First-principles data

compound, symmetry, functional, lattice thermal conductivity in HSE06 at 300 K in the best direction [W/(m K)]
Sr2Hf3O8, No. 12, hybrid DFT (HSE06), 8.46